According to r²SCAN+U+rVV10, Fe3(PO4)(OH)6·3H2O (C2/m) has an energy gain ΔE of the lowest spin order identified, collinear or noncollinear, vs. the candidate's own order of 12.5 meV per magnetic atom, a non-collinear energy gain ΔE at fixed cell and atomic positions of 11.8 meV per magnetic atom, an angle between the nearest non-collinear spins of 123 °, an energy lowering from the most stable collinear to a non-collinear spin structure of 12.5 meV per magnetic atom, an E(lowest coplanar or collinear) − E(noncoplanar) of 0.0 meV per magnetic atom and an energy gain of the most stable spin configuration, collinear or otherwise, over ferromagnetic alignment of 100 meV per magnetic atom.